First-principles data

manganese borohydride [No. 142] by r²SCAN shifted to the HSE06 gap => photon energy hν at the 1 per micron onset of direct absorption 5.53 eV, calculated onset energy in excess of the band gap Eg 0.17 eV, photon energy hν at the 10 per micron onset of direct absorption 5.74 eV, direct absorption coefficient at 589 nm 0.00 per μm, theoretical maximum power conversion efficiency of a 0.5 μm thick solar cell from direct absorption 0.0 %
ErK₃Se₆Tm₂ [No. 12] by r²SCAN+rVV10 shifted to the HSE06 gap (remark: 4f levels left out) => photon energy hν at the 1 per micron onset of direct absorption 3.68 eV, calculated onset energy in excess of the band gap Eg 0.92 eV, photon energy hν at the 10 per micron onset of direct absorption 3.76 eV, direct absorption coefficient at 589 nm 0.00 per μm, theoretical maximum power conversion efficiency of a 0.5 μm thick solar cell from direct absorption 0.5 %
C26H34N4O10 [P-1] by r²SCAN+rVV10 shifted to the HSE06 gap => photon energy hν at the 1 per micron onset of direct absorption 4.08 eV, calculated onset energy in excess of the band gap Eg 0.02 eV, photon energy hν at the 10 per micron onset of direct absorption 4.08 eV, direct absorption coefficient at 589 nm 0.00 per μm, theoretical maximum power conversion efficiency of a 0.5 μm thick solar cell from direct absorption 0.0 %
CuO₉Se₃ [No. 9] by r²SCAN shifted to the HSE06 gap => photon energy hν at the 1 per micron onset of direct absorption 3.93 eV, calculated onset energy in excess of the band gap Eg 0.14 eV, photon energy hν at the 10 per micron onset of direct absorption 4.98 eV, direct absorption coefficient at 589 nm 0.00 per μm, theoretical maximum power conversion efficiency of a 0.5 μm thick solar cell from direct absorption 0.1 %
strontium selenogallate [No. 66] by r²SCAN+rVV10 shifted to the HSE06 gap => photon energy hν at the 1 per micron onset of direct absorption 3.68 eV, calculated onset energy in excess of the band gap Eg 0.90 eV, photon energy hν at the 10 per micron onset of direct absorption 3.90 eV, direct absorption coefficient at 589 nm 0.00 per μm, theoretical maximum power conversion efficiency of a 0.5 μm thick solar cell from direct absorption 0.5 %
(H3O)SO3F [Pnma] by r²SCAN+rVV10 shifted to the HSE06 gap => photon energy hν at the 1 per micron onset of direct absorption 9.03 eV, calculated onset energy in excess of the band gap Eg 1.27 eV, photon energy hν at the 10 per micron onset of direct absorption 10.09 eV, direct absorption coefficient at 589 nm 0.00 per μm, theoretical maximum power conversion efficiency of a 0.5 μm thick solar cell from direct absorption 0.0 %
AgHIBr [R3m] by r²SCAN+rVV10 shifted to the HSE06 gap => photon energy hν at the 1 per micron onset of direct absorption 3.15 eV, calculated onset energy in excess of the band gap Eg 0.13 eV, photon energy hν at the 10 per micron onset of direct absorption 4.63 eV, direct absorption coefficient at 589 nm 0.00 per μm, theoretical maximum power conversion efficiency of a 0.5 μm thick solar cell from direct absorption 3.0 %
Cl₆LaY [No. 148] by r²SCAN+rVV10 shifted to the HSE06 gap => photon energy hν at the 1 per micron onset of direct absorption 6.17 eV, calculated onset energy in excess of the band gap Eg 0.19 eV, photon energy hν at the 10 per micron onset of direct absorption 6.26 eV, direct absorption coefficient at 589 nm 0.00 per μm, theoretical maximum power conversion efficiency of a 0.5 μm thick solar cell from direct absorption 0.0 %
C12H21N2NaS [P-1] by r²SCAN+rVV10 shifted to the HSE06 gap => photon energy hν at the 1 per micron onset of direct absorption 4.06 eV, calculated onset energy in excess of the band gap Eg 0.05 eV, photon energy hν at the 10 per micron onset of direct absorption 4.07 eV, direct absorption coefficient at 589 nm 0.00 per μm, theoretical maximum power conversion efficiency of a 0.5 μm thick solar cell from direct absorption 0.0 %
F₇Na₃Sr₂ [No. 139] by r²SCAN shifted to the HSE06 gap => photon energy hν at the 1 per micron onset of direct absorption 6.29 eV, calculated onset energy in excess of the band gap Eg 0.28 eV, photon energy hν at the 10 per micron onset of direct absorption 7.68 eV, direct absorption coefficient at 589 nm 0.00 per μm, theoretical maximum power conversion efficiency of a 0.5 μm thick solar cell from direct absorption 0.0 %
Na₃O₁₂P₃Sc₂ [No. 9] by r²SCAN shifted to the HSE06 gap => photon energy hν at the 1 per micron onset of direct absorption 6.89 eV, calculated onset energy in excess of the band gap Eg 0.06 eV, photon energy hν at the 10 per micron onset of direct absorption 7.05 eV, direct absorption coefficient at 589 nm 0.00 per μm, theoretical maximum power conversion efficiency of a 0.5 μm thick solar cell from direct absorption 0.0 %
C₁₂H₁₂N₄ [No. 14] by r²SCAN+rVV10 shifted to the HSE06 gap => photon energy hν at the 1 per micron onset of direct absorption 3.84 eV, calculated onset energy in excess of the band gap Eg 0.09 eV, photon energy hν at the 10 per micron onset of direct absorption 4.61 eV, direct absorption coefficient at 589 nm 0.00 per μm, theoretical maximum power conversion efficiency of a 0.5 μm thick solar cell from direct absorption 0.2 %
Na2Li2PdO4 [C2/m] by r²SCAN shifted to the HSE06 gap => photon energy hν at the 1 per micron onset of direct absorption 2.97 eV, calculated onset energy in excess of the band gap Eg 0.36 eV, photon energy hν at the 10 per micron onset of direct absorption 3.51 eV, direct absorption coefficient at 589 nm 0.00 per μm, theoretical maximum power conversion efficiency of a 0.5 μm thick solar cell from direct absorption 4.5 %
RbAsF6 [R-3m] by r²SCAN shifted to the HSE06 gap => photon energy hν at the 1 per micron onset of direct absorption 8.89 eV, calculated onset energy in excess of the band gap Eg 0.71 eV, photon energy hν at the 10 per micron onset of direct absorption 9.16 eV, direct absorption coefficient at 589 nm 0.00 per μm, theoretical maximum power conversion efficiency of a 0.5 μm thick solar cell from direct absorption 0.0 %
O₆ScY₃ [No. 36] by r²SCAN shifted to the HSE06 gap => photon energy hν at the 1 per micron onset of direct absorption 5.71 eV, calculated onset energy in excess of the band gap Eg 0.32 eV, photon energy hν at the 10 per micron onset of direct absorption 6.30 eV, direct absorption coefficient at 589 nm 0.00 per μm, theoretical maximum power conversion efficiency of a 0.5 μm thick solar cell from direct absorption 0.0 %
Ba₂Na₃NpO₆ [No. 12] by r²SCAN shifted to the HSE06 gap => photon energy hν at the 1 per micron onset of direct absorption 3.03 eV, calculated onset energy in excess of the band gap Eg 0.05 eV, photon energy hν at the 10 per micron onset of direct absorption 5.39 eV, direct absorption coefficient at 589 nm 0.00 per μm, theoretical maximum power conversion efficiency of a 0.5 μm thick solar cell from direct absorption 2.9 %